First-principles data

- Cs6H2Br3F in C2/m, monoclinic: r²SCAN+rVV10 hole mass along the b-axis 6.5 m_e, mh* (3° from c) 10 m_e
- C8H11FN6O7 in Cc, monoclinic: r²SCAN+rVV10 hole effective mass along [001] 7.0 m_e
- SbNS2Cl6 in Immm, orthorhombic: r²SCAN+rVV10 hole mass along the b-axis 1.3 m_e, hole effective mass along [100] 1.3 m_e, hole effective mass along [001] 2.8 m_e
- BaTaVO6 in P3, trigonal: r2SCAN hole effective mass mh* in the (001) plane 2.4 m_e, hole effective mass along [001] 2.8 m_e
- FePtInO6 in P4_2nm, tetragonal: r²SCAN+U hole effective mass mh* in the (001) plane 3.7 m_e, hole effective mass along [001] 4.1 m_e
- Mg2In3CrS8 in R-3m, rhombohedral: r2SCAN hole effective mass mh* in the (001) plane 1.5 m_e, hole effective mass along [001] 9.4 m_e
- C16H15NO4S in P-1, triclinic: r²SCAN+rVV10 mh at 3° to [100] 5.8 m_e, hole effective mass mh* at 12° from the b* axis 26 m_e, mh* (13° from c) 42 m_e
- NaEuTi2O6 in Pmn2_1, orthorhombic: r2SCAN hole effective mass along [001] 4.8 m_e, hole mass along the b-axis 6.8 m_e, hole effective mass along [100] 15 m_e
- NaYSi2O6 in P2_1/c, monoclinic: r2SCAN mh at 15° to [100] 3.9 m_e, effective hole mass along a direction tilted 15° from the normal to the a–b plane 6.6 m_e, hole mass along the b-axis 14 m_e
- SrPdO3 in R-3c, rhombohedral: r2SCAN hole effective mass mh* in the (001) plane 2.0 m_e, hole effective mass along [001] 1.5 m_e
- RbH3Cl4 in R-3c, rhombohedral: r2SCAN hole effective mass mh* in the (001) plane 24 m_e, hole effective mass along [001] 6.1 m_e
- MgMn2O4 in Imma: r²SCAN+U hole effective mass along [100] 0.74 m_e, hole effective mass along [001] 1.1 m_e, hole mass along the b-axis 4.1 m_e
- Na2YHgF8 in P-1: r2SCAN mh at 5° to [100] 12 m_e, hole mass along an axis tilted 8° from [01−1] 49 m_e
- RaGd2PdO5 in P4/mbm, tetragonal: r2SCAN hole effective mass mh* in the (001) plane 3.9 m_e, hole effective mass along [001] 2.9 m_e
- TlTbMgBr6 in P-31c, trigonal: r²SCAN+rVV10 hole effective mass mh* in the (001) plane 1.0 m_e, hole effective mass along [001] 0.67 m_e
- ZnH2SBr2 in Cmc2_1, orthorhombic: r²SCAN+rVV10 hole effective mass along [001] 0.67 m_e, hole mass along the b-axis 8.6 m_e, hole effective mass along [100] 11 m_e